{"compound": "Fe3Ni4Ga", "space_group": "I4/mmm", "method": "r2SCAN meta-GGA", "energy above the ground-state hull [meV atom⁻¹]": 24, "cohesive energy (E_coh) [eV atom⁻¹]": 4.59, "DOS at EF [per eV per atom]": 0.50, "Sommerfeld constant without mass enhancement [mJ/(mol K²)]": 9.52, "mass density [g/cm³]": 8.58}